Calculated properties

MgN₂O₆ in Pa-3, No. 205, (100)-oriented surface, terminated by O over NO / r2SCAN meta-GGA / filled surface-state position with respect to the VB maximum: 1.13 eV / azimuthally averaged tensile surface stress: 0.5 N/m
HgBeTe2 in I-42d, (101) surface, ending in half a plane of Te over Hg / r2SCAN+rVV10 / filled surface-state position with respect to the VB maximum: 0.32 eV / azimuthally averaged tensile surface stress: 0.0 N/m
MoYN₃ in C2/c, No. 15, (010)-oriented surface, terminated by 2 N over Y / r2SCAN meta-GGA / filled surface-state position with respect to the VB maximum: 0.41 eV / azimuthally averaged tensile surface stress: 1.8 N/m
Ba₄B₂ON₄ in Cmce, No. 64, (310)-oriented surface, terminated by N over Ba / r2SCAN meta-GGA / filled surface-state position with respect to the VB maximum: 0.12 eV / energy separation of unfilled surface states below the conduction-band bottom: 1.53 eV / azimuthally averaged tensile surface stress: 0.2 N/m
Tutton salt Rb₂Ni(SeO₄)₂·6H₂O, (100)-oriented surface, terminated by O over O and RbH₃ / r2SCAN+U / filled surface-state position with respect to the VB maximum: 0.20 eV / azimuthally averaged tensile surface stress: 0.3 N/m
La(H2PO2)3 in P-1, (001) surface, ending in O over H2P and H / r2SCAN meta-GGA / filled surface-state position with respect to the VB maximum: 0.52 eV / azimuthally averaged tensile surface stress: 0.1 N/m
InAg₂LaF₈ in P2/m, No. 10, (10-1)-oriented surface, terminated by 2 F over 2 F and LaAg₂In / r2SCAN meta-GGA / filled surface-state position with respect to the VB maximum: 0.57 eV / azimuthally averaged tensile surface stress: 1.0 N/m
NiSO₄ in Cmcm, No. 63, (112)-oriented surface, terminated by O over O and O / r2SCAN+U / filled surface-state position with respect to the VB maximum: 0.43 eV / energy separation of unfilled surface states below the conduction-band bottom: 0.78 eV / azimuthally averaged tensile surface stress: 0.9 N/m
NiBa₂F₆ in I4/mmm, No. 139, (103)-oriented surface, terminated by half a layer of F over F and F / r2SCAN+U / filled surface-state position with respect to the VB maximum: 0.36 eV / energy separation of unfilled surface states below the conduction-band bottom: 0.52 eV / azimuthally averaged tensile surface stress: 0.3 N/m
Cu₂BaSi₂O₇ in Pnma, No. 62, (100)-oriented surface, terminated by O over half a layer of Ba₂Si₄, 2 O and 2 O / r2SCAN meta-GGA / filled surface-state position with respect to the VB maximum: 0.19 eV / energy separation of unfilled surface states below the conduction-band bottom: 0.40 eV / azimuthally averaged tensile surface stress: 0.7 N/m
Ca₅Te₃O₁₄ in Cmce, No. 64, (110)-oriented surface, terminated by Ca over half a layer of Ca₂O₂ and O / r2SCAN meta-GGA / filled surface-state position with respect to the VB maximum: 0.42 eV / energy separation of unfilled surface states below the conduction-band bottom: 0.40 eV / azimuthally averaged tensile surface stress: -0.4 N/m
Sr5(AsO4)3F in P63/m, (10-11) surface, ending in half a plane of O over Sr, O, half a plane of O and SrAsO / r2SCAN meta-GGA / filled surface-state position with respect to the VB maximum: 0.30 eV / energy separation of unfilled surface states below the conduction-band bottom: 0.19 eV / azimuthally averaged tensile surface stress: 0.0 N/m